First-principles data

NiRu₃Co₂ (Amm2) | SevenNet-l3i5 (machine-learned potential) | conventional cell volume (Z = 2) 151.2 Å³
TaNbVN3 (P-6) | r²SCAN+SOC | conventional cell volume (6 atoms) 63.89 Å³
TiIrO₄ (I4₁md) | r²SCAN | conventional cell volume 254.3 Å³ | number of formula units Z 4
Li6MnCl8 (Fm-3m) | PBE | conventional cell volume (Z = 4) 1110 Å³
TlFeF₄ (P2₁/m) | r²SCAN+U | conventional cell volume (Z = 2) 192.7 Å³ | volume per atom 16.06 Å³
Cr₂IrAu₅ (I4/mmm) | r²SCAN+rVV10 | conventional cell volume 257.2 Å³ | number of formula units Z 2
CoCuAl2 (Pmc21) | HISS (remark: doubtful) | conventional cell volume (8 atoms) 96.83 Å³
PmTbIn2Te4 (P2/m) | r²SCAN+rVV10 | conventional cell volume (8 atoms) 270.8 Å³
Mo₉NiSi₆ (I4̄2m) | r²SCAN+rVV10 | conventional cell volume 443.2 Å³ | number of formula units Z 2
MgAl (P4/mmm) | PBEsol | conventional cell volume (Z = 1) 37.78 Å³
Ba4MgZn3Ge4 (Imm2) | r²SCAN | conventional cell volume 683.7 Å³ | number of atoms in the cell 24
Hf6AlGaN2 (Amm2) | BEEF-vdW | conventional cell volume (20 atoms) 333.5 Å³
Ti₄MnC₅ (I4/m) | r²SCAN | conventional cell volume (Z = 2) 197.6 Å³ | volume per atom 9.880 Å³
YBiW₂N₆ (R3) | HSE06 | conventional cell volume (hexagonal axes) 375.6 Å³ | number of formula units Z 3
AgBiSCl₂ (Cmcm) | LDA | conventional cell volume 445.3 Å³ | number of formula units Z 4 | volume per atom 22.26 Å³
CsSnI₂Cl (Cm) | r²SCAN | conventional cell volume 444.7 Å³ | number of formula units Z 2
MoMnP (Pnma) | r²SCAN | conventional cell volume 152.5 Å³ | number of formula units Z 4
spinel zinc thioaluminate | r²SCAN+rVV10 | conventional cell volume 996.2 Å³ | number of atoms in the cell 56
NaLi₂MoO₄ (I4̄2m) | r²SCAN | conventional cell volume (16 atoms) 183.9 Å³ | volume per atom 11.49 Å³
AgFeRhF₆ (P4₂nm) | PBE+U | conventional cell volume (Z = 2) 254.2 Å³
water (H₂O) (Cmc2₁) | r²SCAN | conventional cell volume (Z = 8) 243.1 Å³
Li₃Ga (Fm3̄m) | PBE | conventional cell volume 259.9 Å³ | number of formula units Z 4
Ti₃NiIr₂Zn₂Al (Amm2) | r²SCAN | conventional cell volume 260.3 Å³ | number of formula units Z 2 | volume per atom 14.46 Å³
LaScAl2O6 (P4/mmm) | SevenNet-l3i5 (machine-learned potential) | conventional cell volume (10 atoms) 103.5 Å³
Ni2GaSi3 (C2221) | r²SCAN | conventional cell volume (24 atoms) 312.0 Å³
body-centered cubic niobium metal | revPBE | conventional cell volume 36.92 Å³ | number of atoms in the cell 2
GaAlTeO₆ (P4̄2₁m) | PBE | conventional cell volume (18 atoms) 187.2 Å³
collapsed tetragonal Ca122 | AM05 | conventional cell volume (Z = 2) 158.6 Å³
Cs2LiYBr6 (Fm-3m) | WC | conventional cell volume 1317 Å³ | number of formula units Z 4
ThAgIn (P6₃mc) | PBE | conventional cell volume 322.9 Å³ | number of atoms in the cell 12
Mg₁₈Zn₈FeO₂₇ (C2/m) | r²SCAN | conventional cell volume (Z = 2) 1021 Å³
B1 scandium mononitride | PBEsol | conventional cell volume (8 atoms) 89.08 Å³